DFT results

| formula | symmetry | theory | remark | result |
|---|---|---|---|---|
| bismuth nickel oxide Bi4Ni4O11 | Pnma | r2SCAN+U | - | conventional cell volume 996.4 Å³; number of formula units Z 4 |
| indium nitride InN | P6_3/mmc | LDA | - | conventional cell volume 50.48 Å³; number of formula units Z 2 |
| Au-In-Al compound Au8InAl2 | C2/m | r2SCAN | - | conventional cell volume 388.3 Å³; number of atoms in the cell 22 |
| strontium lead tungsten oxide SrPbWO6 | P312 | PET-MAD-S 1.6 (machine-learned potential) | - | conventional cell volume (9 atoms) 135.7 Å³ |
| olivine FePO4 | - | r2SCAN+U | - | conventional cell volume 265.7 Å³; number of formula units Z 4 |
| scandium niobium oxide ScNb2O6 | P-1 | MACE-MPA-0 (machine-learned potential) | - | conventional cell volume 221.7 Å³; number of formula units Z 2 |
| sodium thorium antimonide NaThSb2 | Pbcm | optB86b-vdW | - | conventional cell volume (16 atoms) 452.3 Å³; volume per atom 28.27 Å³ |
| cerium sulfide CeS3 | Cmcm | r2SCAN+rVV10 | - | conventional cell volume (16 atoms) 398.2 Å³ |
| zirconium vanadium nitride ZrVN | P3m1 | WC | - | conventional cell volume 39.27 Å³; number of atoms in the cell 3 |
| SiTe | Cmc21 | r2SCAN+D4 | - | conventional cell volume 231.7 Å³; number of atoms in the cell 8 |
| double perovskite NbScCa2O6 | - | r2SCAN | - | conventional cell volume 243.6 Å³; number of atoms in the cell 20 |
| TaNb2W2Mo | Cmmm | PBEsol | - | conventional cell volume (12 atoms) 196.7 Å³ |
| 2H-Ag | - | SevenNet-0 (machine-learned potential) | - | conventional cell volume 36.19 Å³; number of atoms in the cell 2 |
| strontium cobalt iridium oxide Sr2CoIrO6 | P-1 | r2SCAN+U | - | conventional cell volume (10 atoms) 123.0 Å³; volume per atom 12.30 Å³ |
| Hf-Cr-Al compound Hf2CrAl | P4/mmm | r2SCAN | - | conventional cell volume (Z = 1) 70.64 Å³; volume per atom 17.66 Å³ |
| MgCd2Se2S | Cmc21 | r2SCAN | - | conventional cell volume 640.8 Å³; number of formula units Z 4 |
| Sc3B4O | P-6m2 | r2SCAN | - | conventional cell volume 83.04 Å³; number of atoms in the cell 8 |
| Cr-Ni-Rh compound CrNiRh2 | P4/mmm | r2SCAN | - | conventional cell volume (Z = 1) 51.44 Å³ |
| M'-type TaLuO4 | - | SevenNet-0 (machine-learned potential) | doubtful: it relaxed to a cell whose proportions differ from the given one's by over 8% | conventional cell volume 151.5 Å³; number of formula units Z 2; volume per atom 12.63 Å³ |
| rubidium palladium sulfide Rb2Pd3S4 | Fddd | PBEsol | - | conventional cell volume 1738 Å³; number of formula units Z 8; volume per atom 24.14 Å³ |
| strontium ruthenium iron germanide SrRuFeGe2 | F222 | PBEsol | - | conventional cell volume (Z = 4) 360.5 Å³ |
| magnesium sodium aluminum telluride Mg2NaAlTe4 | I-42m | PBEsol | - | conventional cell volume 535.8 Å³; number of formula units Z 2; volume per atom 33.49 Å³ |
| Re4S5Te3 | Pm | vdW-DF-cx | - | conventional cell volume 242.8 Å³; number of formula units Z 1 |
| Sr-Ni compound SrNi3 | R-3m | r2SCAN | - | conventional cell volume (hexagonal axes) 216.4 Å³; number of atoms in the cell 12 |
| Lu-Y-Fe-Al compound LuY2Fe3Al3 | R-3m | r2SCAN | - | conventional cell volume (hexagonal axes) 977.9 Å³; number of formula units Z 6 |
| zinc telluride ZnTe | - | PW91 | - | conventional cell volume 241.5 Å³; number of atoms in the cell 8; volume per atom 30.19 Å³ |
| barium tin phosphide Ba4SnP | P4/mmm | MS1 | - | conventional cell volume 259.6 Å³; number of formula units Z 1 |
| InAuNI | R3m | r2SCAN+D3(BJ) | - | conventional cell volume (hexagonal axes) 256.6 Å³; number of atoms in the cell 12 |
| lithium technetium oxide LiTcO4 | Cmcm | r2SCAN | - | conventional cell volume 313.4 Å³; number of formula units Z 4; volume per atom 13.06 Å³ |
| magnesium cadmium antimonide MgCd2Sb2 | P4_2/nmc | r2SCAN | - | conventional cell volume 1215 Å³; number of atoms in the cell 40; volume per atom 30.37 Å³ |
| ordered Mg0.5Zn0.5O | R-3m | PET-MAD-S 1.6+D3(BJ) (machine-learned potential) | - | conventional cell volume (hexagonal axes) 112.9 Å³; number of atoms in the cell 12 |
| Ti2PtAl3 | P63/mmc | revTPSS | doubtful | conventional cell volume (Z = 2) 184.9 Å³; volume per atom 15.41 Å³ |